Compound  Symmetry  Case  Functional  Result
La2NbAsO8  I-4m2  +2% biaxial strain in the (100) plane, other dimensions held  BEEF-vdW  calculated band gap 3.97 eV
monoclinic MgCd<sub>2</sub>Te<sub>3</sub>  #9  -  r2SCAN+rVV10  electron density of states mass 0.14 m_e; effective density of conduction states at 300 K 1.3e+18 per cm³; distance to the next conduction band 0.73 eV; hole mass 0.70 m_e; hole density of states mass 1.9 m_e; effective density of valence states at 300 K 6.6e+19 per cm³
Mn4Co3Ni  Amm2  -  DFT-PBEsol  density 9.325 g/cm³; mean distance to the nearest neighbour 2.342 Å; lattice constant a 3.843 Å; lattice constant b 2.393 Å; lattice constant c 17.63 Å; mean distance from the Mn site to its first shell of neighbours 2.459 Å
V6NiGa  Pm-3  -  DFT (r2SCAN)  magnetisation 0.32 T; spin polarisation at Fermi level 40 %